Calculated properties

r²SCAN predicts that HfP2O7 [Pa-3] has a mean Bader basin volume (Hf) of 9.8 Å³, a mean Bader basin volume (P) of 2.7 Å³ and a mean Bader basin volume (O) of 17.6 Å³.
PBEsol+DMFT predicts that tetragonal CuMnZn$_{6}$ [P4/mmm, No. 123] ((001) plane strained biaxially by +2%) has a calculated band gap of 0.0 eV.
r2SCAN+rVV10 shifted to the HSE06 gap gives triclinic C$_{4}$H$_{10}$Al$_{3}$FNO$_{13}$P$_{3}$ [P-1, No. 2] a refractive index at long wavelengths of 1.51, an electronic permittivity of 2.27, a refractive index at 589 nm of 1.52, a birefringence at long wavelengths of 0.004, a birefringence at 589 nm of 0.004 and a Abbe number of 87.
r²SCAN gives the 57Fe Mössbauer spectrum of Li3FeH7 [Cm] an isomer shift against α-iron (Fe) of -0.13 mm/s, a quadrupole splitting (Fe) of -1.40 mm/s, a field gradient Vzz (Fe) of -8.40 ×10²¹ V/m² and a field gradient's asymmetry (Fe) of 0.06.
HSE06 gives tetragonal Co$_{4}$Pt [I4/m, No. 87] a net magnetic moment of 1.7 μB/atom.
r²SCAN predicts that tetragonal GaSi$_{7}$Ti$_{4}$ [I-4m2, No. 119] has a resistivity times mean free path along worst axis of 57.6 ×10⁻¹⁶ Ω m².
r2SCAN+rVV10 gives a cubic rhodium silicide (110)/pyrite-type platinum diarsenide (110) junction (remark: this method failed a lab check: work of separation) a work of separation of 2.21 J/m².
r2SCAN+rVV10 predicts that orthorhombic AlBa$_{3}$Bi$_{3}$ [Cmce, No. 64] has an energy above hull of 0.0 meV/atom, a cohesive energy of 3.56 eV/atom, a density of 6.27 g/cm³ and a formation energy with spin-orbit coupling of -0.966 eV/atom.